| Formula | Symmetry | Case | Theory | Remark | Result |
|---|---|---|---|---|---|
| MnNi3/4H-SiC(000-1) metal-semiconductor junction | - | - | r²SCAN with HSE06 band edges | this method failed its lab check | electron barrier 0.49 eV; hole barrier 2.64 eV |
| C14H22CuN4 | P-1 | at 1 GPa | r²SCAN+D3(BJ) | - | longest distance from C to its first shell of neighbours 1.507 Å; change in volume -6.581 % |
| intermetallic AgZnGa2 | P4/mmm | - | r²SCAN | - | states at the Fermi level 0.30 per eV per atom |
| CaY5As6 (calcium yttrium arsenide) | C2/m | - | r²SCAN+rVV10 | - | reflectance (450 nm) 28 %; reflectance (550 nm) 30 %; reflectance (633 nm) 32 %; reflectance (650 nm) 33 % |
| Ti4MoGe3 | I4/mcm | - | PBEsol+DMFT at 600 K with a fixed double counting | - | magnetic ions' share of the states at the poorer edge of the gap by DMFT, taken as 0 if there is no gap or a wide band sets it 0.00 % |
| YNiAu4 | F-43m | - | PBEsol+DMFT | - | largest lasting moment of a d shell in the paramagnet 0.662 μB; largest instantaneous moment of a d shell 1.010 μB |
| Ti2V4Ga3N3 (titanium vanadium gallium nitride) | C2/c | - | r²SCAN | - | shear modulus 113 GPa; Young's modulus 272 GPa; Poisson ratio 0.20; density 6.29 g/cm³; hydrostatic bulk modulus 151 GPa; universal anisotropy index 0.17 |
| LaRuSi (lanthanum ruthenium silicide) | P4/nmm | - | r²SCAN | - | superconducting gap 0.14 meV; gap spread 48 %; London penetration depth 69 nm; coherence length 360 nm; Sommerfeld coefficient with phonon enhancement 8.3 mJ/(K² mol of formula units); states of both spins at Fermi level 0.77 per eV per atom |
| Na4ScNp3S8 | R-3m | - | r²SCAN | - | mean Bader charge (Na) 0.87 e; mean Bader charge (Sc) 1.88 e; mean Bader charge (Np) 1.87 e; mean Bader charge (S) -1.37 e |
| Ge3 O4 | Pbam | (100) slab, GeO termination above O, from the bulk band edges | r²SCAN | - | surface ionization energy 5.8 eV |
| C7H17NaO10 | P2_1 | - | r²SCAN with spin–orbit coupling | - | valence spin splitting 0.00 meV; conduction spin splitting 0.00 meV |
| AgNi2GaF8 | Cmmm | - | HSE | - | calculated band gap 3.3 eV |
| Rb3LiOsO4 (rubidium lithium osmium oxide) | C2/c | - | r²SCAN | - | electrons per atom (filled shells, Rb 4p) 5.9; band centre from the valence band top (filled shells, Rb 4p) -11.56 eV; electrons per atom (filled shells, Os 5d) 5.7; band centre from the valence band top (filled shells, Os 5d) -3.65 eV; electrons per atom (filled shells, O 2p) 5.1; band centre from the valence band top (filled shells, O 2p) -3.52 eV |
| MgZnInSn | P3m1 | - | PET-MAD-S 1.6 (machine-learned potential) | - | elastic constant C44 7.65 GPa; Poisson's ratio (Hill average) 0.370; longitudinal speed of sound in a polycrystal 3.250 km/s; transverse speed of sound in a polycrystal 1.476 km/s; elastic Debye temperature 172.2 K |
| Hg3V2O6 | P21/c | - | HSE06 with spin-orbit coupling where it matters, at 300 K | - | density-of-states mass of the holes in HSE06 1.04 mₑ |
| hexagonal cadmium selenide | - | Se_i | r²SCAN+rVV10 with HSE06 band edges | - | zero phonon line (electron capture at charge +1) 1.14 eV; relaxation energy (electron capture at charge +1) 0.32 eV; mean phonon energy (electron capture at charge +1) 18 meV; lower bound on the Huang Rhys factor (electron capture at charge +1) 17.5; classical barrier to nonradiative capture (electron capture at charge +1) 0.52 eV; emission peak if radiative (electron capture at charge +1) 0.82 eV |